Calculated properties

monoclinic KLu2TaO6 (C2/m); DFT-PBEsol; volume of the conventional unit cell (Z = 4) 531.2 Å³; volume per atom 13.28 Å³
TiV4Si3 (I4/mcm); revTPSS; volume of the conventional unit cell (Z = 4) 417.9 Å³
trigonal Sc3As2S (P-3m1); DFT-r2SCAN; volume of the conventional unit cell (Z = 1) 118.1 Å³
rhombohedral Cs6OCl4 (R-3c); DFT-r2SCAN; volume of the conventional unit cell (hexagonal axes) 2579 Å³; number of formula units Z 6
LiCrGe2O6 (C2/c); DFT-HSE06; volume of the conventional unit cell 446.5 Å³; number of formula units Z 4
trigonal Na2ThSb2 (P-3m1); HSEsol; volume of the conventional unit cell 154.3 Å³; number of formula units Z 1; volume per atom 30.86 Å³
B1 zirconium carbide; DFT-PBE; volume of the conventional unit cell 104.3 Å³; number of atoms in the cell 8
tetragonal Fe7Pt (I4/mmm); EAM (force field); volume of the conventional unit cell 185.0 Å³; number of atoms in the cell 16; volume per atom 11.56 Å³